DFT results

[r²SCAN+U] MgMoF6 (space group R-3): lattice vibrational free energy at 50 K = 54 meV/atom, lattice vibrational free energy at 100 K = 52 meV/atom, lattice vibrational free energy at 200 K = 40 meV/atom, lattice vibrational free energy at 298 K = 20 meV/atom, lattice vibrational free energy at 600 K = -80 meV/atom, lattice vibrational free energy at 1000 K = -270 meV/atom
[r²SCAN+rVV10] NaAuNpSe3 (space group Cmcm): effective density of states at the valence band edge at room temperature = 4.4e+19 cm⁻³, valence-band separation E_v1 − E_v2 within the VBM spin channel = 0.14 eV, energy distance to the opposite-spin VBM = 0.07 eV
[r2SCAN meta-GGA] Ca3Zr/a-ZrO2 stack (remark: a learned potential made the glass; this method failed a lab check: effective work function on HfO₂): effective work function of the metal on the dielectric = 3.58 eV
[r2SCAN meta-GGA] SrCaZnP2 (space group Cmc21): shear modulus of elasticity = 29.8 GPa, Young's modulus E = 73.4 GPa, Poisson ratio = 0.23, ρ = 3.46 g/cm^3, bulk modulus B = 43.4 GPa, elastic anisotropy index Aᵁ = 0.92
[r2SCAN meta-GGA] β-silver(I) carbonate: ρ = 5.96 g/cm^3 [measured: Ag2CO3 (monoclinic, P21/m): density = 6.077 g/cm³ (293 K)]
[OFR2] SrRuSn3 (space group I4mm): theoretical bandgap = 0.00 eV
[r2SCAN meta-GGA] V3P (space group P42/n): elastic constant C16 = -5.6 GPa
[r2SCAN meta-GGA] Ti2Cr3Co (space group R-3m): number of 3d electrons per titanium atom in filled states = 2.8, centre of gravity of the occupied Ti 3d states with respect to the Fermi energy = -1.64 eV, number of 3d electrons per chromium atom in filled states = 5.2, centre of gravity of the occupied Cr 3d states with respect to the Fermi energy = -2.02 eV, number of 3d electrons per cobalt atom in filled states = 7.8, centre of gravity of the occupied Co 3d states with respect to the Fermi energy = -2.46 eV